First-principles data

Mg₃ZnSe₄ in Amm2 by optPBE-vdW → conventional cell volume 437.5 Å³, number of formula units Z 2
Sc₂ZnTiO₆ in R-3 by SevenNet-0 (machine-learned potential) → conventional cell volume (hexagonal axes, Z = 3) 347.0 Å³
Li2Ge in Cmcm by GGA-PBEsol → conventional cell volume 180.1 Å³, number of formula units Z 4
LaInOTe₂ in Aem2 by r²SCAN → conventional cell volume (20 atoms) 539.0 Å³